Within rSCAN, AgO (silver oxide) in P42/mmc, No. 131 is found to have a density of states within about 0.2 eV of the Fermi energy of 0.426 states/eV per atom and a mean carrier speed at the Fermi energy of 3.687 10⁵ m/s.